Calculated properties

With PBE+D3(BJ), we obtain for orthorhombic MgCl2 (magnesium chloride) (space group Cmcm, No. 63) a unit cell volume of 305.5 Å³ and a number of atoms in the cell of 12.